- TiRh2Al5 [Cm]: HSE12s unit cell volume (Z = 2) 235.6 Å³
- In4Ga2P3As3 [Cm]: PET-OMat-S (machine-learned potential) unit cell volume (Z = 2) 623.8 Å³
- V10CrMo [C2/m]: N12 unit cell volume (24 atoms) 312.4 Å³
- Al3Sc6InGa2N12 [P-1]: PET-OMat-S (machine-learned potential) unit cell volume (Z = 1) 254.9 Å³
- PbMg(CO3)2 [R32]: DFT-r2SCAN unit cell volume (hexagonal axes, Z = 3) 351.3 Å³, volume per atom 11.71 Å³
- LuZnFeO4 [R3m]: DFT-PBEsol unit cell volume (hexagonal axes, 21 atoms) 245.4 Å³, volume per atom 11.69 Å³
- La3Au2 [I4/mmm]: DFT-HSE06 unit cell volume (Z = 2) 293.1 Å³
- Sc2ZrPd [P4/mmm]: MACE-MPA-0 (machine-learned potential) unit cell volume 82.48 Å³, number of atoms in the cell 4, volume per atom 20.62 Å³
- NbW3S8 [Cm]: rev-vdW-DF2 unit cell volume 432.9 Å³, number of atoms in the cell 24
- KGeSb [R3m]: SG4 unit cell volume (hexagonal axes) 281.7 Å³, number of atoms in the cell 9, volume per atom 31.30 Å³
- GeTi2O6 [C2]: DFT-PBEsol unit cell volume (Z = 2) 307.9 Å³
- SnGeSi2 [Cmcm]: DFT-r2SCAN unit cell volume 3610 Å³, number of formula units Z 40
- KRbS [P42/mmc]: DFT-HSE06 unit cell volume 221.2 Å³, number of formula units Z 2
- NiGe [C2/m]: DFT (LDA) unit cell volume 203.7 Å³, number of atoms in the cell 16
- FeNb2O6 [P21/c]: r²SCAN+U unit cell volume 444.6 Å³, number of formula units Z 4, volume per atom 12.35 Å³
- KCuC2 [P4/mmm]: SevenNet-l3i5 (machine-learned potential) unit cell volume 91.11 Å³, number of atoms in the cell 4, volume per atom 22.78 Å³
- LaPtCuGe2 [P4/nmm]: DFT-PBE unit cell volume 193.1 Å³, number of atoms in the cell 10
- CoCrB2O6 [C2/c]: r²SCAN+U unit cell volume 332.0 Å³, number of atoms in the cell 40
- ZnCd2HgSe4 [Cm]: DFT-HSE06 unit cell volume 441.3 Å³, number of formula units Z 2, volume per atom 27.58 Å³
- Sc5Mg [R-3m]: DFT-r2SCAN unit cell volume (hexagonal axes, 36 atoms) 889.6 Å³, volume per atom 24.71 Å³
- Cd5Cu [P-3m1]: DFT-r2SCAN unit cell volume 118.7 Å³, number of atoms in the cell 6
- ordered Sn0.4Ge0.6Te [C2/m]: DFT-PBEsol unit cell volume (20 atoms) 556.4 Å³, volume per atom 27.82 Å³
- Hf2GaN [P63/mmc]: DFT-r2SCAN unit cell volume 122.8 Å³, number of formula units Z 2, volume per atom 15.35 Å³
- BaInP [Pnma]: DFT-r2SCAN unit cell volume 365.6 Å³, number of atoms in the cell 12, volume per atom 30.47 Å³
- LaY2Au3 [P4/mmm]: DFT-r2SCAN unit cell volume (6 atoms) 145.2 Å³
- Ti3MoIn2 [Cmmm]: DFT-r2SCAN unit cell volume 427.0 Å³, number of formula units Z 4, volume per atom 17.79 Å³
- Y3Cu3Sb4 [I-43d]: DFT-r2SCAN unit cell volume (Z = 4) 876.4 Å³
- CaNpO2(SeO3)2 [P-1]: r²SCAN+U unit cell volume (Z = 2) 367.0 Å³, volume per atom 15.29 Å³
- BaMg5Ni2 [Immm]: MACE-MPA-0 (machine-learned potential) unit cell volume (Z = 2) 369.0 Å³
- SnGeSeS [Amm2]: PET-OMAD-S (machine-learned potential) unit cell volume 551.2 Å³, number of formula units Z 6
- Al2P2SnO8 [P-3]: BEEF-vdW unit cell volume (Z = 1) 231.1 Å³, volume per atom 17.77 Å³
- LuAlHfO5 [Amm2]: DFT-PBEsol unit cell volume (Z = 4) 413.0 Å³